DFT results

Compound & Space group & System & Functional & Result \\
\hline
Sr₂CaO₃ & P3̄m1 & substitutional fluorine on the oxygen site, Wyckoff 2d, x = 1/3, y = 2/3, z = 0.85, chemical potentials most favourable to this defect & r2SCAN with HSE06 band edges & formation energy with Fermi level in mid gap -1.07 eV \\
La₃Ru₂ & R3̄c & - & r²SCAN & field gradient Vzz (La) 3.19 ×10²¹ V/m²; field gradient's asymmetry (La) 0.28; quadrupole coupling size (La) 15.9 MHz; highest NQR line (La) 3.38 MHz; field gradient Vzz (Ru) -5.97 ×10²¹ V/m²; field gradient's asymmetry (Ru) 0.00 \\